First-principles data

CeMn2Ge4O12 in P4/nbm, no. 125 by r²SCAN+U -> zz component of the Mn electric-field-gradient tensor in its principal axis system 7.49 ×10²¹ V/m², asymmetry parameter η of the Mn EFG tensor 0.12, modulus of the manganese nuclear quadrupole coupling e²Qq/h 59.8 MHz, highest zero-field quadrupole resonance frequency of the Mn nuclei 17.9 MHz, zz component of the Ge electric-field-gradient tensor in its principal axis system -7.79 ×10²¹ V/m², asymmetry parameter η of the Ge EFG tensor 0.33
Rb2MgCdF6 in Fm-3m, no. 225, ε_biax = +2% in the (001) plane, all other strains zero by HSE06+BSE -> ground-state direct-exciton binding energy 1.663 eV, first bright exciton energy EX 5.703 eV, refractive index at 589 nm including excitonic effects 1.549
Y2Zn3In in Fmmm, no. 69 by r²SCAN -> spectral width of the indefinite-permittivity range 0.00 eV, average interband ε₂ between 800 and 2500 nm 26
MgPd14In in P4/mmm, no. 123 by r²SCAN -> Pd 4d partial density of states at the Fermi level per eV per Pd atom 1.21, In 5s partial density of states at the Fermi level per eV per In atom 0.074, In 5p partial density of states at the Fermi level per eV per In atom 0.17
NiAl(110)/Mo-terminated Mo3Si(001) (A15 type) interface by r²SCAN+rVV10 -> interfacial work of separation 3.37 J/m², work of adhesion (capped at twice the metal surface energy) 3.37 J/m², equilibrium wetting angle θeq 47 degrees, interlayer distance at the interface 1.54 angstrom
Sr3Sn2O7 in Cmcm, no. 63, holes by r²SCAN + spin-orbit coupling (remark: The holes are so heavy that they may hop rather than move in bands, which the calculation assumes) -> thermopower S with 1e+18 carriers/cm³ at 600 K 816 uV/K, thermopower S with 1e+19 carriers/cm³ at 600 K 617 uV/K, thermopower S with 1e+20 carriers/cm³ at 600 K 419 uV/K, thermopower S with 1e+21 carriers/cm³ at 600 K 220 uV/K
SrTiO3(100) covered by Si(100) by r²SCAN+rVV10 with HSE06 band edges -> valence band offset Ev(Si) − Ev(SrTiO3) 2.42 eV, conduction band offset Ec(Si) − Ec(SrTiO3) 0.204 eV [measured: the interface of Si with SrTiO3: valence band offset = 2.12 eV (in size, (001) face, face is that of the Si substrate), conduction band offset = 0 eV (in size, photoemission)]
Al3P2As in I-4m2 by PET-OMat-S (machine-learned potential) -> cell volume per atom 21.7 Å³ per atom
C7H5CaNO5 in P2_1/c, no. 14 by r²SCAN+rVV10 -> me* 12.00 m₀
amorphous Al3O3N, interstitial H, mean over sites by HSE06 (remark: this method failed its lab check in oxides; a learned potential made the glass) -> trap level Et − Ev (-1/+1) 3.19 eV, trap depth Ec − Et (-1/+1) 1.38 eV
Sr2Zn7Ga in P-4m2 by r²SCAN -> per-atom electron population of the occupied Zn(3d) states 10, zinc 3d band centre (filled states only, Fermi level at zero) -7.39 eV, per-atom electron population of the occupied Ga(4s) states 1.7, gallium 4s band centre (filled states only, Fermi level at zero) -6.16 eV, per-atom electron population of the occupied Ga(4p) states 3.4, gallium 4p band centre (filled states only, Fermi level at zero) -2.47 eV
RbGdTe2 in R-3m, no. 166 by r²SCAN+rVV10 -> energy separation to the next valence band of the same spin 0.00 eV
Y3Au2Ga7 in Cmmm, no. 65 by r²SCAN -> CIELAB lightness L* 81, a* -1, b* coordinate in CIELAB colour space 2, chroma (C*ab) 2
Rb3H6TeO6Cl3 in R-3c, no. 167 by r²SCAN -> average volume of rubidium atoms by Bader partitioning 28.5 Å³, average volume of hydrogen atoms by Bader partitioning 1.9 Å³, average volume of tellurium atoms by Bader partitioning 8.5 Å³, average volume of chlorine atoms by Bader partitioning 36.7 Å³, average volume of oxygen atoms by Bader partitioning 17.5 Å³
Pb3SnBr8 in R-3m by r²SCAN -> bandgap (r2SCAN, SOC not included) 2.45 eV
NaInGa2Br8 in P-3 by r²SCAN+rVV10 -> energy above the ground-state hull 11 meV atom⁻¹, E_coh 2.87 eV/atom, crystal density 4.06 g/cm³
FePdAs in P2_1/m, no. 11 by r²SCAN -> largest on-site spin moment (sphere-integrated) 2.63 Bohr magnetons
CuAgAuZn in I-4m2 by r²SCAN -> bulk modulus 132 GPa
SrMn3HfN5 in Cmcm, no. 63 by r²SCAN -> ΔEf -0.89 eV/atom
La2Ni5Ga4 in Fmmm, no. 69 by r²SCAN -> mean Bader effective charge QB of La 1.49 e, mean Bader effective charge QB of Ni -0.53 e, mean Bader effective charge QB of Ga -0.08 e
Pb2P3O10 in Cm, no. 8 by G0W0@r²SCAN -> G0W0 band narrowing at the Fermi level (r2SCAN starting point) -7 %, width of the occupied bands in r²SCAN-based single-shot GW 9.03 eV, Z(EF) from r2SCAN-based G0W0 0.481
(100)-oriented YCrO4F surface in C2/m, no. 12, top layer O, then F and Cr, from the bulk band edges by HSE06 -> surface ionisation energy 10.36 eV
VCr3 in Cmcm, no. 63, C_i (q = 0), supercell of 32 atoms, under vanadium-rich conditions by r²SCAN+rVV10 -> energy of formation 0.77 eV
La2RhAu in Amm2, no. 38 by r²SCAN -> La 5d partial density of states at the Fermi level per eV per La atom 0.72, La 4f partial density of states at the Fermi level per eV per La atom 0.070, Rh 4d partial density of states at the Fermi level per eV per Rh atom 0.16, Au 5d partial density of states at the Fermi level per eV per Au atom 0.041